Crystal  Space group  Method  Volume [Å³/atom]
Sr₂AgIn₄Al₃  P4̄m2  r2SCAN meta-GGA  25.2
Fe5Pt3  C2/m  r2SCAN meta-GGA  13.6
In₂GeSTe₂  I4mm  MACE-MPA-0 (machine-learned potential)  27.9
BiCu₂O₃  P2₁/c  r2SCAN meta-GGA  13.6